Ba3Fe2TiO8 in Ama2; r2SCAN+U; total magnetic moment per atom 0.00 μB per atom
Nb2NiS4Se in Cmcm, #63; r2SCAN+rVV10; formation energy per atom -1.00 eV/atom
LiBNH5 in Pbca; r2SCAN+rVV10; distance between the nearest nitrogen and hydrogen atoms 1.02 Å; distance between the nearest boron and hydrogen atoms 1.23 Å; distance between the nearest lithium and hydrogen atoms 1.96 Å
In3GaAl2N6 in P3m1, +2.4% biaxial strain in the (0001) plane; r2SCAN+D3(BJ)-ATM; E_strain 14.45 meV/atom; half-trace of the in-plane stress tensor (compression negative) 7.149 GPa
F4Si in C2/c, #15; HSE06+BSE; lowest direct exciton binding energy 3.300 eV; lowest bright exciton energy 8.074 eV; index of refraction n at a wavelength of 589 nm accounting for electron-hole attraction 1.358
ordered Ba3As0.5P1.5 in R3, #146; r2SCAN+rVV10 shifted to the HSE06 gap; n⊥c (λ = 589 nm) 3.21; refractive index n in the crystallographic c direction at λ = 589 nm 4.04
Ga2MnS3Se in P1, #1; r²SCAN; me* 2.40 m₀
RhSrZn in P4/nmm, #129, (100) face, 6.7 Å thin film; AM05 (remark: doubtful: it includes the strain energy of another functional's geometry); surface formation energy 1.08 J m⁻²